Simulation summary

In2Ga4AsN5 (Cm) / PBE+D3 / unit-cell volume 355.0 Å³ / number of atoms in the cell 24
PbPdO2 (Imma) / HSE06+D3 / unit-cell volume 233.4 Å³ / number of atoms in the cell 16
CaMg2As2 (calcium magnesium arsenide) (P-3m1) / r²SCAN / unit-cell volume 116.5 Å³ / number of formula units Z 1 / volume per atom 23.30 Å³
SrP3 (C2/m) / AM05 / unit-cell volume (16 atoms) 352.8 Å³
Ba10Bi7Nb3O30 (P-1) / r2SCAN+rVV10 / unit-cell volume 795.5 Å³ / number of formula units Z 1
NbCoGe (niobium cobalt germanide) (Pnma) / PET-MAD-S 1.6 (machine-learned potential) / unit-cell volume 167.4 Å³ / number of formula units Z 4
Ga2AlP3 (gallium aluminum phosphide) (P3m1) / r²SCAN / unit-cell volume (Z = 2) 244.4 Å³
Hf2TaAu (P4/mmm) / r²SCAN / unit-cell volume 78.57 Å³ / number of formula units Z 1
ordered Ge0.25Si0.75 (R3m) / GGA-PBEsol / unit-cell volume (hexagonal axes, 12 atoms) 247.4 Å³
Sb(AsF6)(OH)Cl3 (Pnma) / r2SCAN+rVV10 / unit-cell volume 901.7 Å³ / number of formula units Z 4
Hf-Cr-In compound Hf2CrIn (Cmmm) / MACE-MPA-0 (machine-learned potential) / unit-cell volume 153.4 Å³ / number of atoms in the cell 8
MgAlCH (P4/mmm) / GGA-PBEsol / unit-cell volume 39.49 Å³ / number of formula units Z 1
Na2LiRhH6 (sodium lithium rhodium hydride) (Fm-3m) / GGA-PBEsol / unit-cell volume 371.0 Å³ / number of atoms in the cell 40
Ti3C2P2 (P-3m1) / r²SCAN / unit-cell volume 87.78 Å³ / number of formula units Z 1
LiGaS2 (Pna21) / rev-vdW-DF2 / unit-cell volume (16 atoms) 321.9 Å³
VTaGe (vanadium tantalum germanide) (I4/mmm) / r²SCAN / unit-cell volume 193.7 Å³ / number of atoms in the cell 12 / volume per atom 16.14 Å³